Simulation summary

At the DFT-r2SCAN level, Y<sub>6</sub>GeP<sub>2</sub>Se<sub>3</sub> (space group C2/m) shows an average interband contribution to Im(ε) in the 800–2500 nm range of 2.1.
At the DFT-r2SCAN level, GaIn<sub>4</sub>Ba<sub>2</sub>Ge<sub>3</sub> (space group P-4m2) shows an average interband contribution to Im(ε) in the 800–2500 nm range of 27.
At the DFT-r2SCAN level, CuGe<sub>2</sub>SiAs<sub>4</sub> (space group Fmm2) shows an average interband contribution to Im(ε) in the 800–2500 nm range of 5.8.
At the DFT-r2SCAN level, Al<sub>4</sub>Mo<sub>2</sub>Er (space group I4/mmm) shows an average interband contribution to Im(ε) in the 800–2500 nm range of 32.
At the DFT-r2SCAN level, In<sub>3</sub>PdSc<sub>3</sub>Ge<sub>2</sub> (space group P-62m) shows an average interband contribution to Im(ε) in the 800–2500 nm range of 22.
According to DFT-r2SCAN, Ta<sub>2</sub>C (tantalum hemicarbide) (space group P-31m) has an average interband contribution to Im(ε) in the 800–2500 nm range of 30.
At the DFT-r2SCAN level, CoMnScB<sub>2</sub> (space group I-4m2) shows an average interband contribution to Im(ε) in the 800–2500 nm range of 36.
According to DFT-r2SCAN, SnIn<sub>3</sub>La<sub>4</sub> (space group I4/mmm) has an average interband contribution to Im(ε) in the 800–2500 nm range of 40.
According to DFT-r2SCAN, PtNiFeTa (space group Pmmm) has an average interband contribution to Im(ε) in the 800–2500 nm range of 43.
According to DFT-r2SCAN, Ti3NbGa2 (space group P4/mmm) has an average interband contribution to Im(ε) in the 800–2500 nm range of 35.
According to DFT-r2SCAN, Ir<sub>3</sub>RhTi<sub>4</sub> (space group I4/mmm) has an average interband contribution to Im(ε) in the 800–2500 nm range of 17.
According to DFT-r2SCAN, La2Ir3PtSb4 (space group P-4m2) has an average interband contribution to Im(ε) in the 800–2500 nm range of 26.